Within HSE06+SOC, ThSiS [I4/mmm] is found to have an intrinsic σ/τ at 300 K of 220 ×10¹⁸ per Ω m s, an intrinsic σ/τ at 600 K of 220 ×10¹⁸ per Ω m s and an intrinsic σ/τ at 900 K of 250 ×10¹⁸ per Ω m s.

the Ir-Sn compound Ir3Sn [P4/mmm] was studied in r2SCAN-L, where its N(E) within ~0.4 eV of EF equals 0.999 states/eV per atom.

the interface of KTaO3 with Ba0.5Pb0.5Hf0.75Ti0.25O3, coherently strained to (001)-oriented Ba0.5Pb0.5Hf0.75Ti0.25O3 was studied in a dielectric-dependent hybrid+SOC, where its barrier height for holes going from KTaO3 to Ba0.5Pb0.5Hf0.75Ti0.25O3 equals -0.383 eV, its computed band gap Eg of KTaO3 equals 3.545 eV and its computed band gap Eg of Ba0.5Pb0.5Hf0.75Ti0.25O3 equals 3.719 eV.

Within r2SCAN+rVV10 shifted to the HSE06 gap, NiS6F2 [C2/m] is found to have a computed absorption onset relative to the band gap of 0.29 eV, an optical absorption edge at 10 μm⁻¹ (direct transitions only) of 3.60 eV, a direct optical absorption coefficient α at λ = 589 nm of 0.00 per μm and a theoretical maximum power conversion efficiency of a 0.5 μm thick solar cell from direct absorption of 7.6 %.